At the r²SCAN+U+rVV10 level, Cl$_{6}$CsMnRh (P312) shows a depth of the other spin channel's band edge below the valence band maximum of 0.17 eV and an energy of the other spin channel's band edge above the conduction band minimum of 0.00 eV.
According to DFT-r2SCAN, Ba2EuSbO6 (Fm-3m) has a depth of the other spin channel's band edge below the valence band maximum of 0.65 eV and an energy of the other spin channel's band edge above the conduction band minimum of 3.70 eV.
According to DFT-r2SCAN, B$_{2}$CaEu$_{2}$O$_{6}$ (C2/m) has a depth of the other spin channel's band edge below the valence band maximum of 4.06 eV and an energy of the other spin channel's band edge above the conduction band minimum of 0.45 eV.
According to r²SCAN+U, CeO$_{6}$PuSr$_{2}$ (P2$_{1}$/c) has a depth of the other spin channel's band edge below the valence band maximum of 1.19 eV and an energy of the other spin channel's band edge above the conduction band minimum of 0.03 eV.
At the DFT-r2SCAN level, TlIrF6 (R-3) shows a depth of the other spin channel's band edge below the valence band maximum of 0.32 eV and an energy of the other spin channel's band edge above the conduction band minimum of 2.77 eV.
At the DFT-r2SCAN level, Ag3Fe(CN)6 (P-31m) shows a depth of the other spin channel's band edge below the valence band maximum of 0.07 eV and an energy of the other spin channel's band edge above the conduction band minimum of 2.93 eV.
According to r²SCAN+rVV10, C20H34N2NiO10 (P-1) has a depth of the other spin channel's band edge below the valence band maximum of 0.54 eV and an energy of the other spin channel's band edge above the conduction band minimum of 0.00 eV.
At the r²SCAN+U level, BaCs$_{2}$O$_{12}$Pu$_{3}$ (P-1) shows a depth of the other spin channel's band edge below the valence band maximum of 0.24 eV and an energy of the other spin channel's band edge above the conduction band minimum of 0.05 eV.